Simulation summary

r2SCAN predicts that a N interstitial defect (N_i) in Cr2Ti3Si3 (P63/mcm) has an interstitial nitrogen binding energy of 4.31 eV, a volume change on inserting one N atom of 0.5 Å³ and a change in the cell's net magnetic moment due to a single nitrogen interstitial of 0.00 Bohr magnetons.

HSE06 predicts that Sn substituting for Sb (site 1 of 2) in Sc8BiSb5 (I-4) (1 in 10) has a density of states N(E) averaged over approximately E_F ± 0.4 eV of 0.804 states/eV per atom.

r²SCAN+rVV10 gives AgOsCl2F6 (Cmmm) an EFG V_zz (Ag) of -4.38 ×10²¹ V/m², an asymmetry parameter of the electric field gradient at Ag of 0.94, an EFG V_zz (Cl) of 56.0 ×10²¹ V/m², an asymmetry parameter of the electric field gradient at Cl of 0.08, an abs(C_Q) for Cl of 111 MHz and a highest nuclear quadrupole resonance frequency of chlorine of 55.4 MHz.

r2SCAN predicts that the PdGa/Si (111) metal-semiconductor junction has a γ_int of 0.56 J m-2.

HSE06 predicts that HoHS (P-6m2) (remark: 4f levels left out) has a theoretical bandgap energy of 2.42 eV.

r2SCAN gives orthorhombic CoSe2 a root-mean-square displacement of cobalt atoms along a at 298 K of 0.071 Å, a Co rms displacement from equilibrium along b, ⟨u_b²⟩^(1/2), at 298 K of 0.070 Å, an rms displacement of Co along c at 298 K of 0.073 Å, a root-mean-square displacement of selenium atoms along a at 298 K of 0.072 Å, a Se rms displacement from equilibrium along b, ⟨u_b²⟩^(1/2), at 298 K of 0.069 Å and an rms displacement of Se along c at 298 K of 0.075 Å.

r2SCAN gives AuK2Cs3Sb2 (R-3m) an enthalpy of formation of -0.63 eV per atom.

r2SCAN gives BaTi2O5 (C2/m) (at 4 GPa) a longest O–neighbour distance in the first coordination sphere of 2.143 Å and a volume change of -2.752 %.